DFT results

Within r2SCAN+U, tetragonal SrNi2V2O8 (I41cd) is found to have an isochoric heat capacity (50 K) of 36 J/(mol K), an isochoric heat capacity (100 K) of 105 J/(mol K), an isochoric heat capacity (200 K) of 196 J/(mol K), an isochoric heat capacity (298 K) of 243 J/(mol K), an isochoric heat capacity (600 K) of 296 J/(mol K) and an isochoric heat capacity (1000 K) of 313 J/(mol K).

Ni6Cu5In (P2/m) was studied in r²SCAN, where its energy above hull equals 91 meV/atom, its cohesive energy equals 4.10 eV/atom, its states at Fermi level equals 0.66 per eV per atom, its unenhanced Sommerfeld coefficient equals 18.6 mJ/(mol K²) and its density equals 9.38 g/cm³.

monoclinic La5Ga (C2/m) was studied in r²SCAN, where its energy above hull equals 58 meV/atom, its cohesive energy equals 3.94 eV/atom, its states at Fermi level equals 1.07 per eV per atom, its unenhanced Sommerfeld coefficient equals 15.12 mJ/(mol K²) and its density equals 6.13 g/cm³.

rocksalt calcium oxide (CaO) (Fm-3m) was studied in r2SCAN, harmonic, at constant volume, where its harmonic heat capacity at 298 K by r2SCAN equals 41.8 J/(mol K). Experiment gives it a heat capacity of 42.8 J/(mol K) (lime, 298 K).

Within r²SCAN, tetragonal Mg2NiAu (P4/mmm) is found to have an energy above hull of 78 meV/atom, a cohesive energy of 3.21 eV/atom, a states at Fermi level of 0.39 per eV per atom, an unenhanced Sommerfeld coefficient of 3.64 mJ/(mol K²), a density of 8.08 g/cm³ and a formation energy with spin-orbit coupling of -0.338 eV/atom.

Within r2SCAN+rVV10, a-Hf26.4Sc14.2O29.7N29.7 (remark: a learned potential made the glass) is found to have a vibrational entropy at 300 K of 2.38 k_B per atom and a zero-point energy of 68.1 meV/atom.

Ba2SrSbN (P4/mmm) was studied in r2SCAN+rVV10, where its energy above hull equals 64 meV/atom, its cohesive energy equals 3.88 eV/atom, its states at Fermi level equals 0.04 per eV per atom, its unenhanced Sommerfeld coefficient equals 0.50 mJ/(mol K²), its density equals 5.30 g/cm³ and its formation energy with spin-orbit coupling equals -1.082 eV/atom.

tetragonal RuBi4 (P4/nbm) was studied in r2SCAN+rVV10, where its energy above hull equals 77 meV/atom, its cohesive energy equals 3.30 eV/atom, its states at Fermi level equals 0.52 per eV per atom, its unenhanced Sommerfeld coefficient equals 6.10 mJ/(mol K²), its density equals 11.73 g/cm³ and its formation energy with spin-orbit coupling equals 0.126 eV/atom.

hexagonal ScZrB4 (P6/mmm) was studied in r²SCAN, where its energy above hull equals 8 meV/atom, its cohesive energy equals 6.73 eV/atom, its states at Fermi level equals 0.24 per eV per atom, its unenhanced Sommerfeld coefficient equals 3.30 mJ/(mol K²) and its density equals 4.88 g/cm³.

monoclinic Sr3Zn2P4 (C2/m) was studied in r²SCAN, where its energy above hull equals 2 meV/atom, its cohesive energy equals 3.45 eV/atom, its states at Fermi level equals 0.05 per eV per atom, its unenhanced Sommerfeld coefficient equals 1.08 mJ/(mol K²) and its density equals 4.17 g/cm³.

Within r2SCAN+rVV10, a-Al20.8Ti11.3Y5.7O62.3 (remark: a learned potential made the glass) is found to have a vibrational entropy at 300 K of 1.86 k_B per atom and a zero-point energy of 81.7 meV/atom.

rhombohedral MnSc3S6 (R3) was studied in r²SCAN, where its energy above hull equals 94 meV/atom, its cohesive energy equals 5.09 eV/atom, its states at Fermi level equals 0.41 per eV per atom, its unenhanced Sommerfeld coefficient equals 9.6 mJ/(mol K²) and its density equals 3.12 g/cm³.

Within PBEsol+DMFT, monoclinic ordered NbMo2.5W2.5 (P2/c) (SL with (m, n) = (2, 2)) is found to have an electronic heat capacity coefficient γ of 7.116 mJ/(mol K²).

monoclinic silicon diselenide (SiSe2) (P21/c) was studied in r2SCAN+rVV10, where its isochoric heat capacity (50 K) equals 24.0 J/(mol K), its isochoric heat capacity (100 K) equals 41.1 J/(mol K), its isochoric heat capacity (200 K) equals 58.5 J/(mol K), its isochoric heat capacity (298 K) equals 66.0 J/(mol K), its isochoric heat capacity (600 K) equals 72.3 J/(mol K) and its isochoric heat capacity (1000 K) equals 73.8 J/(mol K).

Within r²SCAN, rhombohedral Mg6In12Sn (R-3m) is found to have an energy above hull of 96 meV/atom, a cohesive energy of 2.24 eV/atom, a states at Fermi level of 0.45 per eV per atom, an unenhanced Sommerfeld coefficient of 19.9 mJ/(mol K²), a density of 5.65 g/cm³ and a formation energy with spin-orbit coupling of -0.017 eV/atom.

Within r²SCAN, BiO2 (C2/c) is found to have an isochoric heat capacity (50 K) of 0.59 k_B per atom, an isochoric heat capacity (100 K) of 1.23 k_B per atom, an isochoric heat capacity (200 K) of 2.03 k_B per atom, an isochoric heat capacity (298 K) of 2.44 k_B per atom, an isochoric heat capacity (600 K) of 2.83 k_B per atom and an isochoric heat capacity (1000 K) of 2.93 k_B per atom.